| formula | symmetry | functional | result |
|---|---|---|---|
| Y3RhPt | P21/c | r2SCAN | energy above the convex hull 21 meV/atom; cohesive energy 5.63 eV atom⁻¹; DOS(EF) 0.70 per eV per atom; bare linear specific-heat coefficient γb 8.25 mJ/(mol K²); ρ_calc 7.64 g/cc; SOC-corrected formation energy -0.921 eV atom⁻¹ |
| hexagonal RuY6Sb2 | P-62m | r²SCAN+rVV10 | energy above the convex hull 8 meV/atom; cohesive energy 5.04 eV atom⁻¹; DOS(EF) 0.54 per eV per atom; bare linear specific-heat coefficient γb 11.52 mJ/(mol K²); ρ_calc 5.99 g/cc; SOC-corrected formation energy -0.782 eV atom⁻¹ |
| cubic ZnFe4Ti | F-43m | r2SCAN | energy above the convex hull 85 meV/atom; cohesive energy 4.18 eV atom⁻¹; DOS(EF) 1.23 per eV per atom; bare linear specific-heat coefficient γb 17.40 mJ/(mol K²); ρ_calc 7.22 g/cc |
| Dy3Mn3Ga2Si | P-62m | r2SCAN | energy above the convex hull 28 meV/atom; DOS(EF) 0.47 per eV per atom; bare linear specific-heat coefficient γb 9.90 mJ/(mol K²); ρ_calc 7.59 g/cc; M_tot (excl. 4f) 0.00 μB per formula unit |
| tetragonal Cr4MoW3 | P4/mmm | r2SCAN | energy above the convex hull 157 meV/atom; cohesive energy 5.28 eV atom⁻¹; DOS(EF) 0.47 per eV per atom; bare linear specific-heat coefficient γb 8.96 mJ/(mol K²); ρ_calc 13.02 g/cc; SOC-corrected formation energy 0.161 eV atom⁻¹ |
| orthorhombic ZnP3 | Pmmn | r2SCAN | energy above the convex hull 69 meV/atom; cohesive energy 3.09 eV atom⁻¹; DOS(EF) 0.07 per eV per atom; bare linear specific-heat coefficient γb 0.68 mJ/(mol K²); ρ_calc 3.55 g/cc |
| hexagonal BiPdY | P63mc | r2SCAN | energy above the convex hull 91 meV/atom; cohesive energy 4.46 eV atom⁻¹; DOS(EF) 0.08 per eV per atom; bare linear specific-heat coefficient γb 0.54 mJ/(mol K²); ρ_calc 9.34 g/cc; SOC-corrected formation energy -0.924 eV atom⁻¹ |
| Ta2P3Se8 | Pbam | r²SCAN+rVV10 | energy above the convex hull 119 meV/atom; cohesive energy 4.14 eV atom⁻¹; DOS(EF) 0.29 per eV per atom; bare linear specific-heat coefficient γb 8.8 mJ/(mol K²); ρ_calc 5.99 g/cc; SOC-corrected formation energy -0.372 eV atom⁻¹ |
| Y3Pt3Si2 | Pnma | r2SCAN | energy above the convex hull 29 meV/atom; cohesive energy 6.12 eV atom⁻¹; DOS(EF) 0.43 per eV per atom; bare linear specific-heat coefficient γb 8.08 mJ/(mol K²); ρ_calc 9.53 g/cc; SOC-corrected formation energy -1.268 eV atom⁻¹ |
| monoclinic ZrY2LaN4 | P2/m | r2SCAN | energy above the convex hull 89 meV/atom; cohesive energy 6.40 eV atom⁻¹; DOS(EF) 0.16 per eV per atom; bare linear specific-heat coefficient γb 3.04 mJ/(mol K²); ρ_calc 6.51 g/cc |
| tetragonal MoHf5Si4 | P4/m | r2SCAN | energy above the convex hull 7 meV/atom; cohesive energy 6.43 eV atom⁻¹; DOS(EF) 0.37 per eV per atom; bare linear specific-heat coefficient γb 8.8 mJ/(mol K²); ρ_calc 10.6 g/cc; SOC-corrected formation energy -0.824 eV atom⁻¹ |
| tetragonal SnHf8 | I4/mmm | r2SCAN | energy above the convex hull 20 meV/atom; cohesive energy 6.13 eV atom⁻¹; DOS(EF) 1.01 per eV per atom; bare linear specific-heat coefficient γb 21.42 mJ/(mol K²); ρ_calc 12.9 g/cc; SOC-corrected formation energy -0.109 eV atom⁻¹ |
| monoclinic SnAuTlTe2 | P2/c | r²SCAN+rVV10 | energy above the convex hull 57 meV/atom; cohesive energy 3.12 eV atom⁻¹; DOS(EF) 0.07 per eV per atom; bare linear specific-heat coefficient γb 0.85 mJ/(mol K²); ρ_calc 7.93 g/cc; SOC-corrected formation energy -0.161 eV atom⁻¹ |
| orthorhombic RhNi2Te4 | Imma | r2SCAN | energy above the convex hull 3 meV/atom; cohesive energy 3.72 eV atom⁻¹; DOS(EF) 0.52 per eV per atom; bare linear specific-heat coefficient γb 8.61 mJ/(mol K²); ρ_calc 7.77 g/cc; SOC-corrected formation energy -0.311 eV atom⁻¹ |
| Cr5Ir6Al | Immm | r2SCAN | energy above the convex hull 25 meV/atom; cohesive energy 5.67 eV atom⁻¹; DOS(EF) 0.70 per eV per atom; bare linear specific-heat coefficient γb 19.9 mJ/(mol K²); ρ_calc 14.62 g/cc; SOC-corrected formation energy -0.351 eV atom⁻¹ |
| monoclinic Zn5Co2Zr4 | P2/m | r2SCAN | energy above the convex hull 100 meV/atom; cohesive energy 3.84 eV atom⁻¹; DOS(EF) 0.62 per eV per atom; bare linear specific-heat coefficient γb 16.1 mJ/(mol K²); ρ_calc 7.17 g/cc |